Compound & Symmetry & System & Theory & Remark & Result \\
\hline
Ba$_{2}$ZrTe$_{2}$S$_{2}$ & I4/mmm, No. 139 & - & r2SCAN+rVV10 & - & DOS at E$_{F}$ with SOC 0.008 per eV per atom \\
Cu$_{3}$Ag$_{4}$ & I4mm, No. 107 & - & DFT (r2SCAN) & - & absorptive part of the interband relative permittivity at 0.5 eV 36; absorptive part of the interband relative permittivity at 0.75 eV 12; absorptive part of the interband relative permittivity at 1 eV 4.1; absorptive part of the interband relative permittivity at 1.25 eV 1.9; absorptive part of the interband relative permittivity at 1.5 eV 1.1; absorptive part of the interband relative permittivity at 2 eV 2.6 \\
SrMgH$_{4}$(010) surface & Cmc2$_{1}$, No. 36 & t$_{film}$ = 19.9 Å & sX-LDA & - & conduction band minimum below the vacuum level 2.1 eV \\
MgHg$_{2}$Te$_{3}$ & Cmc2$_{1}$, No. 36 & hole carriers & r2SCAN+SOC & The undoped crystal's own electrons and holes change the coefficient by 10 μV/K or more up to 10¹⁸ per cm³ at 600 K and up to 10¹⁹ at 900 K, and the second set's often at heavier doping and lower temperature too. Those values, of which some even have their sign reversed, hang on the gap, and on giving electrons and holes the same relaxation time. r2SCAN usually makes a gap too narrow. HSE06 gives these bands a gap of 0.83 eV & 900 K Seebeck coefficient when doped to 1e+18 carriers per cubic centimeter -20 μV/K; 900 K Seebeck coefficient when doped to 1e+19 carriers per cubic centimeter 404 μV/K; 900 K Seebeck coefficient when doped to 1e+20 carriers per cubic centimeter 238 μV/K; 900 K Seebeck coefficient when doped to 1e+21 carriers per cubic centimeter 83 μV/K \\
Na3Sc2RuO6 & C2/m & - & DFT (r2SCAN) & - & effective density of states for holes at T = 300 K 1.8e+20 cm^-3; splitting between the top valence band and the next same-spin band 0.06 eV; energy distance to the opposite-spin VBM 0.35 eV \\
MgMn$_{6}$P$_{4}$ & P-6m2, No. 187 & - & DFT (r2SCAN) & - & elastic constant C$_{11}$ 253 GPa; elastic constant C$_{12}$ 55.4 GPa; elastic constant C$_{13}$ 63.4 GPa; elastic constant C$_{33}$ 190 GPa; elastic constant C$_{44}$ 85.0 GPa \\
PuPbO4 & Pbcm, #57 & - & r2SCAN+U & - & volume 15 Å³ per atom \\
Mn4Fe2Si3Ge3 & Imm2 & - & DFT (PBEsol) & - & magnetic moment 0.8 Bohr magnetons per atom \\
LaMgPd4Al2 & R-3m & - & DFT (r2SCAN) & - & unscreened Drude plasma energy 4.92 eV; lowest of the three principal unscreened plasma energies 3.87 eV; lowest plasmon energy ħω_pl 11.28 eV; Q$_{LSP}$ (−ε′/ε″) at 633 nm 1.2; opaque-surface solar absorptance α$_{sol}$ 30 %; visible transmittance T$_{vis}$ at a film thickness of 10 nm 43 % \\
Li8N2Se & I41md & - & DFT (r2SCAN) & signs depend on the cell's orientation & electro-optical coefficient r13 0.82 pm/V; electro-optical coefficient r33 -0.58 pm/V; electro-optical coefficient r51 0.39 pm/V \\
Tl$_{2}$Sn(PO$_{4}$)$_{2}$ & P-3, No. 147 & Sn-119 Moessbauer spectrometry & DFT (r2SCAN) & - & Sn Mössbauer isomer shift with respect to CaSnO$_{3}$ or SnO$_{2}$ -0.20 mm/s; Mössbauer quadrupole splitting of tin 0.05 mm/s; principal EFG component V$_{zz}$ at the Sn site -0.64 ×10²¹ V/m²; electric field gradient asymmetry η at the tin nucleus 0.00 \\
Co$_{9}$InSn$_{2}$ & P-3m1, No. 164 & - & DFT (LDA) & doubtful: it includes the strain energy of another functional's geometry & E$_{f}$ 0.1 eV per atom \\
CaYAl$_{3}$O$_{7}$ & P2$_{1}$, No. 4 & - & DFT (r2SCAN) & - & energy above hull (E$_{hull}$) 30 meV atom⁻¹; cohesive energy (E$_{coh}$) 6.50 eV per atom; mass density 3.59 g/cm³ \\
ZnGa$_{2}$SeS$_{3}$ & P1, No. 1 & absolute temperature 300 K & DFT (r2SCAN) & - & cutoff frequency for 50% of the phonon heat transport 47 1/cm; cutoff frequency for 90% of the phonon heat transport 77 1/cm \\
TlBiTe$_{2}$ & R-3m, No. 166 & V$_\text{Te}^{0}$, Te-rich growth conditions & r2SCAN+rVV10 & - & net moment change 0.0 μB \\
LaGa2Al & C2/m & - & DFT (r2SCAN) & - & principal EFG component V$_{zz}$ at the La site 1.88 ×10²¹ V/m²; electric field gradient asymmetry η at the lanthanum nucleus 0.96; La quadrupolar coupling constant C$_{Q}$ (absolute value) 9.37 MHz; highest nuclear quadrupole resonance frequency of lanthanum 1.81 MHz; principal EFG component V$_{zz}$ at the Al site -0.86 ×10²¹ V/m²; electric field gradient asymmetry η at the aluminum nucleus 0.04 \\
Sr$_{2}$CaGa$_{2}$Ge$_{2}$ & Immm, No. 71 & - & DFT (r2SCAN) & - & plasma energy ħω_p 2.52 eV; RMS Fermi velocity 4.78 ×10⁵ m/s; figure of merit ρ$_{0λ}$ 39.5 ×10⁻¹⁶ Ω m²; min. plasma freq. 1.07 eV; max. plasma freq. 3.14 eV; ρ × λ (best axis) 24.1 ×10⁻¹⁶ Ω m² \\
CsRbLiRhBr$_{6}$ & P3m1, No. 156 & -1.5% (11-20) biaxial strain & AM05 & - & volume 31 Å³ per atom \\
PaSeSBr & P3m1, No. 156 & - & r2SCAN+rVV10 & - & in-plane (ab) electron effective mass 9.4 m_0; electron effective mass along the c axis 19 m_0 \\
Ca2ZnPN & P21/m & electrons & HSE06+SOC & - & 600 K Seebeck coefficient when doped to 1e+18 carriers per cubic centimeter -703 μV/K; 600 K Seebeck coefficient when doped to 1e+19 carriers per cubic centimeter -505 μV/K; 600 K Seebeck coefficient when doped to 1e+20 carriers per cubic centimeter -309 μV/K; 600 K Seebeck coefficient when doped to 1e+21 carriers per cubic centimeter -130 μV/K \\
SrCaSeS(10-17) surface & R3m, No. 160 & half a layer of Ca termination above S, from the bulk band edges & hybrid DFT (HSE06) & - & surface ionisation energy 4.8 eV \\
PrCdAsO & P4/nmm, No. 129 & - & DFT (r2SCAN) & 4f levels left out & energy above hull (E$_{hull}$) 0.0 meV atom⁻¹; mass density 6.96 g/cm³ \\
Mg$_{4}$Au$_{2}$Zn & R-3m, No. 166 & In$_\text{Zn}$, substitution level 1/7 & DFT (r2SCAN) & - & substitutional energy 0.2 eV \\
VMnCoSi(110) surface & F-43m, No. 216 & t$_{film}$ = 5.9 Å & DFT (r2SCAN) & doubtful & WF 4.6 eV \\